Computed values

Compound & Symmetry & System & Method & Work function [eV] \\
\hline
ZrTa$_{2}$WC$_{4}$ & #160 & (11-20)-oriented surface, 7.9 Å thick & optB88-vdW & 4.18 \\
La2Zn17 & R-3m & (10-11) surface, ending in LaZn2 over 2 Zn & r2SCAN & 3.51 \\
CaZn2Ge2 & I4/mmm & (001) surface & r²SCAN+rVV10 & 3.40 \\
LaCuSi & #194 & (0001)-oriented surface, outermost layer La, subsurface CuSi & r2SCAN & 3.24 \\
CaMgCu$_{4}$ & #216 & (110)-oriented surface & r2SCAN & 3.57 \\
Gd$_{2}$CoGe$_{2}$ & #12 & (001)-oriented surface, outermost layer Gd, subsurface Ge & r2SCAN & 2.91 \\
YCu2Sn2 & P4/nmm & (001) surface, ending in Y over Sn & r2SCAN & 3.11 \\
Zr$_{3}$TiO & #221 & (111)-oriented surface & r²SCAN+rVV10 & 4.32 \\
La$_{6}$Mg$_{23}$C & #225 & (100)-oriented surface, outermost layer La$_{4}$Mg$_{3}$C, subsurface 4 Mg & r2SCAN & 2.95 \\
Sr$_{6}$Bi$_{3}$O$_{2}$ & #139 & (101)-oriented surface, outermost layer Sr, subsurface O & r²SCAN+rVV10 & 3.08 \\
TaNb$_{2}$Mn$_{3}$ & #123 & (001)-oriented surface, outermost layer Nb, subsurface Mn and Nb & r2SCAN & 4.33 \\
Zr$_{5}$Sb$_{3}$ & #62 & (100)-oriented surface, outermost layer Zr, subsurface Zr, 2 Sb, 2 Zr, Sb and 2 Zr & r2SCAN & 2.98 \\
ZrTiCo$_{4}$ & #216 & (100)-oriented surface & r2SCAN & 4.15 \\
Cu$_{7}$Ag & #225 & (111)-oriented surface, outermost layer 4 Cu, subsurface Cu$_{3}$Ag & r2SCAN & 4.80 \\